{"compound": "CrCu5", "space_group": "Cmmm, orthorhombic", "method": "PET-OMat-S (machine-learned potential)", "frequency of the lowest Γ-point optical mode (negative values denote imaginary frequencies) [1/cm]": 145.2}
{"compound": "CaMnP2O7", "space_group": "P-1", "method": "r²SCAN+U", "elastic stiffness C11 [GPa]": 158, "elastic stiffness C12 [GPa]": 56.5, "elastic stiffness C13 [GPa]": 47.3, "elastic stiffness C22 [GPa]": 77.3, "elastic stiffness C23 [GPa]": 45.0, "elastic stiffness C33 [GPa]": 175}